Simulation summary

We ran HSE06 + spin-orbit coupling on valence-band holes in h-tungsten trioxide (P6/mmm) and found that its maximum PF/τ at 300 K is 25 ×10¹⁰ W/(m K² s), its maximum PF/τ at 600 K is 49 ×10¹⁰ W/(m K² s) and its maximum PF/τ at 900 K is 67 ×10¹⁰ W/(m K² s).
We ran DFT-r2SCAN on Ga2In7 (P-31m) and found that its reflectance dip wavelength is 660 nm and its reflectance at the dip is 75 %.
When a KNb0.5Sb0.5O3/BaTiO3 heterostructure on SrTiO3(001) is calculated with a dielectric-dependent hybrid + spin-orbit coupling, the hole barrier from KNb0.5Sb0.5O3 into BaTiO3 is -0.790 eV, the calculated bandgap of KNb0.5Sb0.5O3 is 4.954 eV and the calculated bandgap of BaTiO3 is 3.203 eV.
When Zr6HfMg (P4/mmm) is calculated with DFT-r2SCAN, the reflectance at 450 nm is 54 %, the reflectance at 550 nm is 61 %, the reflectance at 633 nm is 65 % and the reflectance at 650 nm is 65 %.